First-principles data

Within r2SCAN meta-GGA, Na3Cu(NO3)(P2O7)·3H2O (P21/m, monoclinic) is found to have a Pugh ratio (K/G) of 1.84, a compressional wave velocity of 4.75 km s⁻¹, a shear sound velocity of 2.66 km s⁻¹, a vm of 2.96 km s⁻¹, a Debye temperature θD of 400 K and a minimum lattice thermal conductivity of 1.1 W/m-K.
Within r2SCAN meta-GGA, Ba2YCu5S6 (C2/m) is found to have a Pugh ratio (K/G) of 1.86, a compressional wave velocity of 4.54 km s⁻¹, a shear sound velocity of 2.55 km s⁻¹, a vm of 2.83 km s⁻¹, a Debye temperature θD of 310 K and a minimum lattice thermal conductivity of 0.72 W/m-K.
ordered Ga0.5Al0.5P (P-4m2, tetragonal) was studied in r2SCAN meta-GGA, where its Pugh ratio (K/G) equals 1.64, its compressional wave velocity equals 7.08 km s⁻¹, its shear sound velocity equals 4.11 km s⁻¹, its vm equals 4.56 km s⁻¹, its Debye temperature θD equals 496 K and its minimum lattice thermal conductivity equals 1.1 W/m-K.
Within r2SCAN meta-GGA, the zirconium tin silicide Zr5Sn3Si (P63/mcm, hexagonal) (remark: metallic, and in good metals electrons carry most of the heat) is found to have a Pugh ratio (K/G) of 1.48, a compressional wave velocity of 5.53 km s⁻¹, a shear sound velocity of 3.30 km s⁻¹, a vm of 3.65 km s⁻¹, a Debye temperature θD of 392 K and a minimum lattice thermal conductivity of 0.88 W/m-K.
Ta2Pt intermetallic (Fmmm, orthorhombic) was studied in r2SCAN meta-GGA (remark: metallic, and in good metals electrons carry most of the heat), where its Pugh ratio (K/G) equals 4.35, its compressional wave velocity equals 4.14 km s⁻¹, its shear sound velocity equals 1.74 km s⁻¹, its vm equals 1.96 km s⁻¹, its Debye temperature θD equals 228 K and its minimum lattice thermal conductivity equals 0.64 W/m-K.
Within r2SCAN+U+rVV10, chromium tetrafluoride (P21/c, monoclinic) is found to have a Pugh ratio (K/G) of 1.24, a compressional wave velocity of 4.50 km s⁻¹, a shear sound velocity of 2.80 km s⁻¹, a vm of 3.09 km s⁻¹, a Debye temperature θD of 407 K and a minimum lattice thermal conductivity of 1.1 W/m-K.
CaPt4Ge2 (P42/mnm) was studied in r2SCAN meta-GGA (remark: metallic, and in good metals electrons carry most of the heat), where its Pugh ratio (K/G) equals 3.72, its compressional wave velocity equals 4.14 km s⁻¹, its shear sound velocity equals 1.84 km s⁻¹, its vm equals 2.08 km s⁻¹, its Debye temperature θD equals 239 K and its minimum lattice thermal conductivity equals 0.65 W/m-K.
Within r2SCAN meta-GGA, β-silicon nitride is found to have a Pugh ratio (K/G) of 1.94, a compressional wave velocity of 11.6 km s⁻¹, a shear sound velocity of 6.41 km s⁻¹, a vm of 7.14 km s⁻¹, a Debye temperature θD of 973 K and a minimum lattice thermal conductivity of 2.8 W/m-K. In the lab, it shows a longitudinal speed of sound of 10600 m/s (β, ceramic, sintered, acicular grains in fine-grained matrix). In the lab, Si3N4 (phase not stated) shows a transverse speed of sound of 6.3 km/s and a Debye temperature of 1150 K.
Nd2Co2Al intermetallic (Immm, orthorhombic) was studied in r2SCAN meta-GGA (remark: metallic, and in good metals electrons carry most of the heat), where its Pugh ratio (K/G) equals 2.98, its compressional wave velocity equals 3.87 km s⁻¹, its shear sound velocity equals 1.86 km s⁻¹, its vm equals 2.10 km s⁻¹, its Debye temperature θD equals 228 K and its minimum lattice thermal conductivity equals 0.56 W/m-K.
Within r2SCAN meta-GGA, the niobium indium antimonide Nb6InSb (Pm-3, cubic) (remark: metallic, and in good metals electrons carry most of the heat) is found to have a Pugh ratio (K/G) of 3.65, a compressional wave velocity of 5.10 km s⁻¹, a shear sound velocity of 2.29 km s⁻¹, a vm of 2.58 km s⁻¹, a Debye temperature θD of 290 K and a minimum lattice thermal conductivity of 0.77 W/m-K.
Within r2SCAN meta-GGA, the hafnium gold zinc carbide Hf4AuZnC2 (P-6m2, hexagonal) (remark: metallic, and in good metals electrons carry most of the heat) is found to have a Pugh ratio (K/G) of 1.89, a compressional wave velocity of 4.46 km s⁻¹, a shear sound velocity of 2.48 km s⁻¹, a vm of 2.76 km s⁻¹, a Debye temperature θD of 324 K and a minimum lattice thermal conductivity of 0.81 W/m-K.
Within r2SCAN meta-GGA, Y2Ni16Al intermetallic (R3m, rhombohedral) (remark: metallic, and in good metals electrons carry most of the heat) is found to have a Pugh ratio (K/G) of 2.08, a compressional wave velocity of 5.90 km s⁻¹, a shear sound velocity of 3.19 km s⁻¹, a vm of 3.56 km s⁻¹, a Debye temperature θD of 459 K and a minimum lattice thermal conductivity of 1.3 W/m-K.